DFT results

When TlAuS2 [P4/mbm, tetragonal] (element: Tl) is calculated with r2SCAN, harmonic, the lowest Γ-point optical phonon frequency (r2SCAN, negative if imaginary) is -18 cm^-1, the max. phonon frequency at q = 0 (r2SCAN, without NAC) is 329 cm^-1, the minimum r2SCAN phonon frequency at cell-doubling zone-boundary points (negative if imaginary) is -14 cm^-1, the r²SCAN minimum phonon frequency (negative if imaginary, otherwise set to 0) is -18 cm^-1 and the phonon cutoff frequency from r2SCAN is 333 cm^-1. We ran r2SCAN, harmonic on Cu2ZrIn [Fm-3m, cubic] and found that its lowest Γ-point optical phonon frequency (r2SCAN, negative if imaginary) is 132 cm^-1, its max. phonon frequency at q = 0 (r2SCAN, without NAC) is 192 cm^-1, its minimum r2SCAN phonon frequency at cell-doubling zone-boundary points (negative if imaginary) is 68 cm^-1, its largest imaginary phonon frequency (r2SCAN, given as negative, 0 if none) is 0 cm^-1, its phonon cutoff frequency from r2SCAN is 218 cm^-1 and its r2SCAN phonon frequency averaged over all modes is 138 cm^-1. When YNiSi [P-6m2, hexagonal] is calculated with r2SCAN, harmonic, the lowest Γ-point optical phonon frequency (r2SCAN, negative if imaginary) is 131 cm^-1, the max. phonon frequency at q = 0 (r2SCAN, without NAC) is 366 cm^-1, the minimum r2SCAN phonon frequency at cell-doubling zone-boundary points (negative if imaginary) is 84 cm^-1, the r²SCAN minimum phonon frequency (negative if imaginary, otherwise set to 0) is 0 cm^-1, the phonon cutoff frequency from r2SCAN is 368 cm^-1 and the r2SCAN phonon frequency averaged over all modes is 190 cm^-1.